When monoclinic Ba2Au2Sn (No. 12) is calculated with SevenNet-l3i5 (machine-learned potential), the volume of the conventional unit cell is 322.4 Å³ and the number of atoms in the cell is 10.
We ran DFT (PBE) on tetragonal CsCu2F6 (No. 141) and found that its volume of the conventional unit cell is 562.0 Å³ and its number of atoms in the cell is 36.
When cubic Hf6PbSn (No. 200) is calculated with r2SCAN meta-GGA, the volume of the conventional unit cell (Z = 1) is 174.8 Å³.
When trigonal Li3YSb2 (No. 164) is calculated with r2SCAN meta-GGA, the volume of the conventional unit cell (6 atoms) is 128.4 Å³.
We ran DFT (PBE) on tetragonal LaMnFeGe2 (No. 119) and found that its volume of the conventional unit cell is 180.2 Å³ and its number of formula units Z is 2.
We ran PET-OMat-S+D3(BJ) (machine-learned potential) on cubic CaZrO3 (No. 221) and found that its volume of the conventional unit cell (5 atoms) is 69.63 Å³.
When CaNi2(BO3)2 (Pnnm) is calculated with r2SCAN+U, the volume of the conventional unit cell (Z = 2) is 217.4 Å³ and the volume per atom is 9.880 Å³.
When NiAu2CuSn2 (Immm) is calculated with vdW-DF, the volume of the conventional unit cell (Z = 2) is 233.1 Å³.
When monoclinic CuAu5 (No. 12) is calculated with PET-OMat-S (machine-learned potential), the volume of the conventional unit cell is 204.2 Å³ and the number of formula units Z is 2.
When Fe3O3(OH)3·H2O (P21) is calculated with r2SCAN+U+rVV10, the volume of the conventional unit cell is 234.0 Å³ and the number of formula units Z is 2.
We ran r2SCAN meta-GGA on tetragonal Zr2VSi2 (No. 127) and found that its volume of the conventional unit cell is 169.4 Å³ and its number of atoms in the cell is 10.
When rhombohedral RhAgF6 (No. 148) is calculated with r2SCAN meta-GGA, the volume of the conventional unit cell (hexagonal axes, 24 atoms) is 316.5 Å³.
We ran r2SCAN+U on tetragonal KSrCrF6 (No. 82) and found that its volume of the conventional unit cell (18 atoms) is 258.7 Å³ and its volume per atom is 14.37 Å³.
When monoclinic Mn4AsCl5 (No. 10) is calculated with r2SCAN+U+rVV10, the volume of the conventional unit cell is 237.4 Å³ and the number of formula units Z is 1.
When orthorhombic YCoC2 (No. 38) is calculated with r2SCAN+rVV10, the volume of the conventional unit cell (8 atoms) is 94.72 Å³.
We ran r2SCAN meta-GGA on monoclinic Cs2K2LiInSn3 (No. 9) and found that its volume of the conventional unit cell is 1477 Å³, its number of formula units Z is 4 and its volume per atom is 41.04 Å³.
We ran BLYP on calcite (CaCO3) and found that its volume of the conventional unit cell (hexagonal axes) is 389.5 Å³ and its number of formula units Z is 6.
When triclinic C11H16BrClNOPt (No. 2) is calculated with r2SCAN+rVV10, the volume of the conventional unit cell (Z = 2) is 647.0 Å³.
When cubic Rb2Se is calculated with r2SCAN+D4, the volume of the conventional unit cell (Z = 4) is 517.2 Å³.
We ran r2SCAN meta-GGA on TiRuPt (Cm) and found that its volume of the conventional unit cell (12 atoms) is 175.9 Å³.
When NdAu2Al3 (P6/mmm) is calculated with r2SCAN meta-GGA, the volume of the conventional unit cell is 114.8 Å³, the number of formula units Z is 1 and the volume per atom is 19.14 Å³.
When tetragonal CuCo2O4 (No. 141) is calculated with r2SCAN meta-GGA, the volume of the conventional unit cell is 256.8 Å³ and the number of atoms in the cell is 28.
When orthorhombic Zr2Ti2CrN5 (No. 71) is calculated with DFT (PBEsol), the volume of the conventional unit cell (20 atoms) is 206.0 Å³.
When rhombohedral RbH (No. 160) is calculated with DFT-LDA, the volume of the conventional unit cell (hexagonal axes) is 289.3 Å³ and the number of atoms in the cell is 12.